Computed values

When In2 Sb2 Se3 Te3 [Imm2, No. 44] is calculated with DFT (PBEsol) (remark: doubtful: it relaxed to a cell whose proportions differ from the given one's by over 8%), the DOS near EF (about ±0.2 eV) is 0.538 states/eV per atom.
We ran r²SCAN+U on Co1 Cr3 O12 Y4 [P-1, No. 2] (remark: without LO-TO splitting) and found that its highest phonon wavenumber at q = 0 (without LO–TO splitting) is 712 1/cm.
We ran DFT (r2SCAN) on Ca1 Ir1 O4 [P21, No. 4] and found that its K0 is 118 GPa.
We ran DFT (r2SCAN) on Ir2 Ni1 Ti1 [P4/mmm, No. 123] and found that its K0 is 281 GPa.